crystal & symmetry & functional & result \\
\hline
NiGaSi & F4̄3m, No. 216 & r²SCAN & unit-cell volume (12 atoms) 166.1 Å³ \\
B2 SrCd & - & PBE & unit cell volume (Z = 1) 67.19 Å³; volume per atom 33.60 Å³ \\
Li₂TaVS₄ & Amm2, No. 38 & MACE-MPA-0 (machine-learned potential) & cell volume 250.7 Å³; number of atoms in the cell 16; volume per atom 15.67 Å³ \\
Kr & Im-3m & r2SCAN+D3(BJ) & cell volume 94.93 Å³; number of atoms in the cell 2; volume per atom 47.46 Å³ \\
Mg4HgZnO6 & P-3m1 & r²SCAN & unit cell volume (12 atoms) 121.9 Å³ \\
ScHfCAs & P6₃mc, No. 186 & r2SCAN+rVV10 & volume of the conventional unit cell (8 atoms) 127.8 Å³; volume per atom 15.98 Å³ \\
Ni₃GaN & Pm3̄m, No. 221 & r²SCAN & cell volume V (Z = 1) 52.75 Å³ \\
A15 Ta3Au & Pm-3n & PBEsol & unit cell volume (Z = 2) 138.8 Å³ \\
YPdTlO₄ & I4mm, No. 107 & PBE & unit cell volume (Z = 2) 188.6 Å³ \\
Cs2Na2HfS4 & C222 & HSE06 & unit cell volume (Z = 2) 627.9 Å³; volume per atom 34.88 Å³ \\
C₁₃H₁₀Cl₂O₃S & P1̄, No. 2 & r2SCAN+rVV10 & unit cell volume (Z = 2) 635.7 Å³ \\
CrMoN₂ & Pmm2, No. 25 & vdW-DF-cx & unit cell volume 36.07 Å³; number of formula units Z 1 \\